We ran r²SCAN+rVV10 on SiH4Se in Amm2 and found that its density of states effective mass for electrons is 0.83 m0, its CB effective density of states at 300 K is 1.9e+19 per cm³, its gap to the next-higher conduction band is 1.82 eV, its hole effective mass is 1.2 m0, its effective hole mass for density of states calculations is 1.4 m0 and its effective DOS N_v (T = 300 K) is 4.4e+19 per cm³. When ScNb2O6 (001) in P21/c (O-terminated, with Nb beneath) is calculated with DFT (r2SCAN), the surface energy σ is 0.93 J m⁻². We ran DFT (r2SCAN) on K3LiIrO4 in C2/c (calculated at 300 K) and found that its lattice contribution to the thermal conductivity is 1.5 W m⁻¹ K⁻¹, its κ_L (isotopically pure) is 1.6 W m⁻¹ K⁻¹, its phonon thermal conductivity for a grain size of 100 nm is 1.4 W m⁻¹ K⁻¹, its thermal diffusivity of the lattice is 0.74 mm²/s, its constant-volume heat capacity is 2.09 MJ/(m³ K) and its heat-capacity-weighted anharmonic linewidth-to-frequency ratio in percent is 4.5. We ran r²SCAN+U on Co7O2(AsO6)(AsO4) in Imma and found that its E_hull is 0.0 meV/atom and its crystal density is 5.57 g/cm3. When an orthorhombic Si2CN4(100)/trigonal CaMg2Bi2(0001) junction is calculated with r²SCAN+rVV10 with HSE06 band edges, the valence-band edge of Si2CN4 above that of CaMg2Bi2 is -3.06 eV and the conduction-band edge of Si2CN4 above that of CaMg2Bi2 is 2.14 eV. We ran hybrid DFT (HSE06) on the point defect Cl_S in Y2S3 in Pnma (on the 4c site with fractional coordinates (0.27, 0.25, 0.19)) and found that its (+/0) donor level above the valence band is 1.43 eV and its (+/0) donor level below the conduction band is 0.02 eV. We ran r²SCAN with HSE06 band edges on the point defect S_F in Y(CN2)F in P21/m (μ_i fixed by the host's decomposition phases) (remark: further charges may be stable) and found that its defect formation energy of the +3 charge state for E_F at the valence band edge is 1.44 eV, its defect formation energy of the +1 charge state for E_F at the valence band edge is 1.19 eV, its defect formation energy of the 0 charge state for E_F at the valence band edge is 2.76 eV and its defect formation energy of the -1 charge state for E_F at the valence band edge is 4.51 eV. We ran hybrid DFT (HSE06) on ordered CaSe0.5S0.5 in P4/nmm and found that its computed band gap is 3.11 eV.